Calculated properties

| crystal | symmetry | functional | result |
|---|---|---|---|
| tetragonal intermetallic Hf5Cd | P4/mmm, No. 123 | AM05 | volume of the unit cell 127.2 Å³; number of atoms in the cell 6 |
| tetragonal rubidium hyperoxide | I4/mmm, No. 139 | r²SCAN+rVV10 | volume of the unit cell (Z = 2) 115.9 Å³ |
| orthorhombic calcium scandium sulfide (CaSc2S4) | Pnma, No. 62 | DFT (r2SCAN) | volume of the unit cell (Z = 4) 581.6 Å³ |
| cubic intermetallic ZrCu2Zn | Fm-3m, No. 225 | DFT-PBE | volume of the unit cell 240.6 Å³; number of formula units Z 4; volume per atom 15.04 Å³ |
| rhombohedral magnesium lead zinc telluride (MgPb2ZnTe4) | R3m, No. 160 | MACE-MPA-0 (machine-learned potential) | volume of the unit cell (hexagonal axes) 939.2 Å³; number of formula units Z 3 |
| hexagonal barium vanadium oxide (Ba4V2O9) | P63/m, No. 176 | PBE+U | volume of the unit cell (30 atoms) 501.0 Å³; volume per atom 16.70 Å³ |
| Au2Si | Fm-3m | hybrid DFT (HSE06) | volume of the unit cell (Z = 4) 215.1 Å³ |
| PrRuSi2 | P21/m | DFT-PBE | volume of the unit cell (8 atoms) 151.0 Å³ |